First-principles data

With r²SCAN+rVV10, we obtain for KCrO2 in R-3m a density of 4.33 g/cm³, an energy above competing phases of -70 meV/atom and a cohesive energy of 4.80 eV/atom.